compound & space group & case & theory & remark & result \\
\hline
Sr$_3$Mg$_2$Cu$_2$P$_4$ & P$\bar{3}$m1, No. 164 & 300 K & DFT (r2SCAN) & - & median free path (heat carriers) 27 nm; median speed (heat carriers) 2.6 km/s; median lifetime (heat carriers) 9.5 ps \\
AgCrHfS$_4$ & Cm, No. 8 & - & DFT (r2SCAN) & - & rms displacement along one axis at 298 K (Ag) 0.209 Å; rms displacement along one axis at 298 K (Cr) 0.086 Å; rms displacement along one axis at 298 K (Hf) 0.096 Å; rms displacement along one axis at 298 K (S) 0.091 Å \\
Rb$_2$HgHCl$_5$ & Cmc2$_1$, No. 36 & - & r²SCAN+rVV10 & - & energy above hull 29 meV/atom; cohesive energy 2.71 eV/atom; density 3.73 g/cm³; formation energy with spin-orbit coupling -1.456 eV/atom \\
Nd3MnAlS7 & P6_3 & - & DFT (r2SCAN) & 4f levels left out & theoretical band gap 1.9 eV \\
SrCu2SiS4 & I-42m & +2.4% biaxial strain in the (001) plane & DFT (r2SCAN) & - & lowest optical phonon at the zone centre (negative if imaginary) 41.82 cm⁻¹; mean electronic relative permittivity 6.351; long-wavelength refractive index (mean over directions) 2.520 \\
ZrCuAs$_2$ & I4/mmm, No. 139 & - & DFT (r2SCAN) & - & volume 17 Å³ per atom \\
LaNiRhAsP & P4/nmm & - & DFT (r2SCAN) & - & quadrupole coupling size (Ni) 2.14 MHz; highest NQR line (Ni) 1.07 MHz; field gradient Vzz (Rh) -5.15 ×10²¹ V/m²; field gradient's asymmetry (Rh) 0.00; field gradient Vzz (As) -12.5 ×10²¹ V/m²; field gradient's asymmetry (As) 0.00 \\
Sr$_3$LaMn$_2$W$_2$O$_{12}$ & P1, No. 1 & - & r²SCAN+U & - & magnetic moment 0.0 μB per atom \\